Computed values

- ScZrP2 in Fd-3m: r²SCAN volume of the conventional unit cell 1191 Å³, number of atoms in the cell 64, volume per atom 18.61 Å³
- cubic LiCo2Si in Fm-3m: r²SCAN volume of the conventional unit cell 158.2 Å³, number of formula units Z 4
- HfMnIrRh in F-43m: mBEEF volume of the conventional unit cell (16 atoms) 246.3 Å³, volume per atom 15.39 Å³
- trigonal NaAlS2 in P-3m1: GGA-PBEsol volume of the conventional unit cell 71.35 Å³, number of formula units Z 1
- monoclinic Cs2Rb2IrO4 in C2/m: r²SCAN volume of the conventional unit cell (Z = 2) 412.6 Å³, volume per atom 22.92 Å³
- monoclinic Nb3Cd in C2/m: r²SCAN volume of the conventional unit cell (16 atoms) 297.8 Å³, volume per atom 18.61 Å³
- ZrTi4Co in P4/mmm: GGA-PBEsol volume of the conventional unit cell (Z = 1) 96.85 Å³
- HfZr2Ta2N5 in R-3m: GGA-PBEsol volume of the conventional unit cell (hexagonal axes) 334.1 Å³, number of formula units Z 3
- Ba2ZnP2 in Ibam: HSE volume of the conventional unit cell (Z = 4) 572.4 Å³
- triclinic La5MgIr3O16 in P-1: r²SCAN volume of the conventional unit cell 320.0 Å³, number of atoms in the cell 25
- NbW3S7Se in Cm: r2SCAN+D3(BJ) volume of the conventional unit cell (Z = 2) 443.8 Å³
- tetragonal SrAu2AlSn in P4/nmm: GGA-PBEsol volume of the conventional unit cell 226.3 Å³, number of atoms in the cell 10